Simulation summary

[r2SCAN meta-GGA] Er₃CuGeS₇ (space group P6₃, no. 173): rms displacement at 298 K (S, c) = 0.095 Å, rms displacement at 298 K (S, perpendicular to c) = 0.086 Å
[r2SCAN meta-GGA] PrZn₃P₃ (space group P6₃/mmc, no. 194) (remark: has imaginary modes): electronic permittivity = 12.9, refractive index = 3.59, birefringence = 0.077, reflectance below the gap = 0.318, electronic polarisability = 27.0 Å³ per formula unit, highest polar longitudinal frequency = 351 cm-1
[RPBE] TiCo2B4 (space group Immm), (001) surface, slab: large: adsorption energy of C by RPBE = 2.30 eV, adsorption energy of O by RPBE = 0.04 eV, adsorption energy of C less that of O by RPBE = 2.257 eV
[HSE06 hybrid DFT] half-Heusler YPdSb (space group F-43m, no. 216), -3.6% equibiaxial strain in (001): theoretical band gap = 0.30 eV